| formula | space group | theory | result |
|---|---|---|---|
| Zr2CN | P3m1 | r²SCAN | unit cell volume 151.2 Å³; number of formula units Z 3; volume per atom 12.60 Å³ |
| HfTa<sub>2</sub>Ga<sub>4</sub> | I4/mmm, No. 139 | r²SCAN | unit cell volume 234.5 Å³; number of formula units Z 2; volume per atom 16.75 Å³ |
| TaWMo<sub>2</sub>Co<sub>12</sub> | P-6m2, No. 187 | EAM (force field) | unit cell volume 194.6 Å³; number of atoms in the cell 16 |
| Zn<sub>3</sub>Sb<sub>2</sub>As<sub>4</sub> | P2<sub>1</sub>/c, No. 14 | r2SCAN+rVV10 | cell volume (Z = 8) 1827 Å³ |
| Tl2Ag2HfSe4 | C2/m | r2SCAN+rVV10 | unit cell volume 445.3 Å³; number of atoms in the cell 18 |
| MnSi<sub>3</sub>P<sub>3</sub> | P2<sub>1</sub>, No. 4 | r²SCAN | volume of the conventional unit cell (Z = 4) 459.5 Å³ |
| Li<sub>3</sub>Cu | Pmm2, No. 25 | PET-OMAD-S (machine-learned potential) | unit cell volume 58.38 Å³; number of formula units Z 1; volume per atom 14.59 Å³ |
| ScTa | P4/mmm | PBE | volume of the unit cell 40.39 Å³; number of formula units Z 1 |